DFT results

(10-11)-oriented Rh9Y4Ge5 surface (R-3m), top layer Y, then Rh, Y and Rh by r2SCAN => work function 3.3 eV
(001)-oriented CoMn2 surface (I41/amd), d_slab = 5.2 Å by HSE06 (remark: not the ground state; doubtful) => work function 3.7 eV
(010)-oriented Pd2Ta surface (Immm), d_slab = 3.8 Å by rev-vdW-DF2 => work function 5.2 eV
Cu2ZrSn (P63/mmc), (10-12) surface by r2SCAN => work function 4.0 eV
Pd5Au (C2/m), (010) surface, 16.6 Å film by r²SCAN+SOC => work function 4.8 eV
(211)-oriented Ir4Ca3Si4 surface (I-43m), top layer IrSi (out of CaIrSi), then 2 Ir by r2SCAN => work function 4.3 eV
(021)-oriented Fe2CeH6 surface (Cmmm) by r2SCAN => work function 3.6 eV
(011)-oriented SnAuCa surface (Imm2), top layer Au, then Ca by r2SCAN => work function 3.0 eV